Computed values

r2SCAN+rVV10 run on AgFe2GaTe4 (space group I-42m), calculated at 300 K finished: κ_L along a = 3.9 W m⁻¹ K⁻¹, LTC along the b-axis = 3.9 W m⁻¹ K⁻¹, lattice thermal conductivity κ_l in the c direction = 3.5 W m⁻¹ K⁻¹
r2SCAN meta-GGA run on KHgRhF6 (space group Imma) finished: atomic volume = 16.7 Å³ per atom
r2SCAN+rVV10 run on BaSr2S3 (space group Immm), calculated at 600 K finished: frequency at which the normalised accumulated lattice thermal conductivity for 100 nm crystallites reaches 50% = 67 cm-1, frequency at which the normalised accumulated lattice thermal conductivity for 100 nm crystallites reaches 90% = 133 cm-1
r2SCAN meta-GGA run on BaZrO3 (space group I4/mcm) finished: mean vibrational wavenumber of the Ba sublattice = 96 cm-1, mean vibrational wavenumber of the Zr sublattice = 231 cm-1, mean vibrational wavenumber of the O sublattice = 357 cm-1
r2SCAN+U run on RbCrMoF6 (space group C2/c) finished: antiferromagnetic ordering temperature = 19 K, T_ord (mean field) = 61 K, Curie–Weiss temperature = 41 K, magnon band width = 17 meV, maximum magnon velocity = 1.4 km/s, slowest spin-wave velocity v_sw = 0.10 km/s
r2SCAN meta-GGA run on WC-type MoC, (0001)-oriented surface, top layer a half layer of C, then Mo finished: work function = 5.81 eV [experiment: MoC (phase not stated): work function = 3.8 eV]
r2SCAN meta-GGA run on Sr5In2Sn (space group I4/mcm) finished: log-log slope of magnetic moment versus volume = -0.28, bulk modulus B = 25.1 GPa
r2SCAN meta-GGA run on AlSiO2N (space group Cc), (111)-oriented surface finished: surface energy = 1.83 J/m2
r2SCAN+rVV10 run on KHoZnSe3 (space group Cmcm) finished: a-axis hole effective mass = 0.25 mₑ, effective mass of holes in the b direction = 2.5 mₑ, hole effective mass along [001] = 2.7 mₑ
r2SCAN meta-GGA run on YPd5S (space group P4/mmm) finished: Pd–S nearest-neighbor distance = 2.49 Å, Y–Pd nearest-neighbor distance = 2.87 Å
r2SCAN meta-GGA run on HfZrMoPd (space group P4mm) finished: main component V_zz of the EFG tensor at Hf = 7.90 ×10²¹ V/m², (V_xx − V_yy)/V_zz at the Hf site = 0.00, Hf quadrupolar coupling constant C_Q (absolute value) = 644 MHz, highest Hf NQR frequency = 138 MHz, main component V_zz of the EFG tensor at Zr = 2.58 ×10²¹ V/m², (V_xx − V_yy)/V_zz at the Zr site = 0.00
r2SCAN meta-GGA run on TiSn(PO4)2 (space group P2_1/m) finished: Bader volume averaged over Ti sites = 7.5 Å³, Bader volume averaged over Sn sites = 22.7 Å³, Bader volume averaged over P sites = 2.8 Å³, Bader volume averaged over O sites = 15.5 Å³
r2SCAN meta-GGA run on SrY3S4 (space group Cmmm) finished: rigidity modulus = 52.3 GPa, E = 130 GPa, ν = 0.25, crystallographic density D_x = 4.48 g/cm³, bulk modulus B = 86.0 GPa, universal elastic anisotropy (A_U) = 1.3
r2SCAN+rVV10 run on CaInTe2 (space group P4/mmm) finished: n(In 5s) per atom summed over filled states = 1.5, mean energy of the filled indium 5s states measured from the Fermi level = -4.70 eV, n(In 5p) per atom summed over filled states = 1.6, n(Te 5s) per atom summed over filled states = 1.8, mean energy of the filled tellurium 5s states measured from the Fermi level = -11.28 eV, n(Te 5p) per atom summed over filled states = 4.8
SCAN run on Ce3Pd3Bi4 (space group I-43d) finished: spin magnetic moment of Ce = 0.00 μ_B
r2SCAN+U+rVV10 shifted to the HSE06 gap run on RbVI3 (space group P6_3cm) finished: RI at 589 nm (polarization ⊥ c) = 2.01, index of refraction for c-polarized light (589 nm) = 2.05
DD-RSH-CAM run on tetragonal AgInS2, Fe substitutional on In (Fe_In) finished: acceptor ionization energy (0/−) = 1.29 eV, E_c − ε(0/−) = 0.77 eV
r2SCAN+D3 run on half-Heusler TiCoSb (space group F-43m) finished: isotropic shear modulus = 88.4 GPa, isotropic Young's modulus = 224 GPa, Poisson's ratio of a randomly oriented polycrystal = 0.267, second-order elastic constant C11 = 301 GPa, second-order elastic constant C12 = 90.3 GPa, second-order elastic constant C13 = 90.3 GPa [experiment: Young's modulus = 196 GPa (half-Heusler, polycrystal, spark plasma sintered, PEM)]
r2SCAN meta-GGA run on AuGeSiP3 (space group Cm), calculated at 300 K finished: upper cut-off frequency enclosing 50% of the integrated spectral thermal conductivity κ(ω) = 34 cm-1, upper cut-off frequency enclosing 90% of the integrated spectral thermal conductivity κ(ω) = 148 cm-1
r2SCAN meta-GGA run on CaAgScS3 (space group P21/m) finished: atomic volume = 20.5 Å³ per atom
r2SCAN+rVV10 run on Cs3AtO4 (space group Imm2) finished: main component V_zz of the EFG tensor at At = -64.3 ×10²¹ V/m², (V_xx − V_yy)/V_zz at the At site = 0.06
r2SCAN meta-GGA run on Y2AuGe (space group P2_1/m) finished: Au–Ge nearest-neighbor distance = 2.85 Å, Y–Au nearest-neighbor distance = 2.99 Å
r2SCAN with HSE06 band edges run on interface between Pt2Ga3 and Ge (110) (remark: this method failed its lab check) finished: Schottky barrier height for electrons = 0.67 eV, Schottky barrier height for holes = -0.01 eV
r2SCAN meta-GGA run on ScMnGe (space group P4/nmm) finished: elastic stiffness C11 = 147 GPa, elastic stiffness C12 = 66.5 GPa, elastic stiffness C13 = 48.2 GPa, elastic stiffness C33 = 175 GPa, elastic stiffness C44 = 65.0 GPa, elastic stiffness C66 = 92.2 GPa